Simulation summary

1. CuAsO$_4$ (space group C2/c): r2SCAN+U cell volume (24 atoms) 323.5 Å³
2. LiBaMgAuAs$_2$ (space group C2/m): PBE volume of the conventional unit cell (Z = 4) 571.7 Å³